Simulation summary

## Au<sub>3</sub>In<sub>2</sub>Sb (Cmcm, No. 63)
PET-OMat-S (machine-learned potential) results
conventional cell volume: 566.8 Å³
number of formula units Z: 4
volume per atom: 23.62 Å³

## Hg3NpSe2Cl6 (C2/m)
r2SCAN+U results
cell volume: 711.4 Å³
number of atoms in the cell: 24